{"formula": "RbNaTa2O6", "sg": "Fm-3m", "case": "lattice parameters set to KNaTa2O6 values", "xc": "r²SCANh", "calculated smallest direct gap [eV]": 3.446}
{"formula": "RbYFeBr6", "sg": "C2", "xc": "r²SCAN+U+rVV10", "formation energy [eV per atom]": -1.66}
{"formula": "Nb2InC", "sg": "R-3m", "xc": "r²SCAN", "energy above competing phases [meV/atom]": 49, "states at Fermi level [per eV per atom]": 0.43}
{"formula": "Lu3B5O12", "sg": "Pmna", "case": "magnesium dopant on a lutetium site, lattice site 8i, frac. coords [0.14, 0.0, 0.31]", "xc": "r²SCAN with HSE06 band edges", "remark": "further charges may be stable", "transition level above valence band (0/-1) [eV]": 1.38, "transition level below conduction band (0/-1) [eV]": 5.79}